Simulation summary

GaNi2Y6 (Immm, #71) | r²SCAN | bare plasma frequency ωpl: 1.64 eV | root-mean-square Fermi velocity: 1.63 ×10⁵ m/s | product of resistivity and mean free path: 33.5 ×10⁻¹⁶ Ω m² | smallest principal plasma frequency: 1.52 eV | max. plasma freq.: 1.83 eV | ρλ product along the best axis: 28.6 ×10⁻¹⁶ Ω m²
AlLa3O6 (Cmc21, #36), Al-site Si, at the defect's most favorable μ limit | r²SCAN with HSE06 band edges (remark: further charges may be stable) | defect formation energy with EF halfway between the VBM and CBM: -1.19 eV